formula & space group & method & heat capacity at 50 K and constant volume [J/(mol K)] & heat capacity at 100 K and constant volume [J/(mol K)] & heat capacity at 200 K and constant volume [J/(mol K)] & heat capacity at 298 K and constant volume [J/(mol K)] & heat capacity at 600 K and constant volume [J/(mol K)] & heat capacity at 1000 K and constant volume [J/(mol K)] \\
\hline
SrGa2S4 & Fddd & r²SCAN & 43.4 & 93.1 & 141.4 & 157.5 & 170.1 & 172.9 \\